First-principles data

Within r2SCAN+rVV10, 1L-ZrSeS/1L-PtS2 is found to have a binding energy Eb of 14.2 meV/Å², a d_interlayer of 3.31 Å and an interface dipole Δ of 0.0141 eV.
1L-PtSeS/1L-Mo0.5W0.5Te2 was studied in r2SCAN+rVV10, where its binding energy Eb equals 16.1 meV/Å², its d_interlayer equals 3.58 Å and its interface dipole Δ equals 0.221 eV.
Within r2SCAN+rVV10, ZrSeS on HfSSe is found to have a binding energy Eb of 13.70 meV/Å², a d_interlayer of 3.354 Å and an interface dipole Δ of 0.023 eV.
1L-MoSSe/1L-PtTeS was studied in r2SCAN+rVV10, where its binding energy Eb equals 16.81 meV/Å², its d_interlayer equals 3.342 Å and its interface dipole Δ equals -0.252 eV.
Within r2SCAN+rVV10, 1L-WSTe/1L-ZrSe2 (remark: unreliable, as it has next to no gap) is found to have a binding energy Eb of 16.9 meV/Å² and a d_interlayer of 3.65 Å.
Within r2SCAN+rVV10, 1L-SnO/1L-arsenene is found to have a binding energy Eb of 10.8 meV/Å², a d_interlayer of 3.89 Å and an interface dipole Δ of -0.102 eV.
Within r2SCAN+rVV10, 1L-MoO3/1L-SnS2 is found to have a binding energy Eb of 8.59 meV/Å², a d_interlayer of 3.04 Å and an interface dipole Δ of -0.0859 eV.
SnS on ZrNBr was studied in r2SCAN+rVV10, where its binding energy Eb equals 14.57 meV/Å², its d_interlayer equals 3.504 Å and its interface dipole Δ equals 0.094 eV.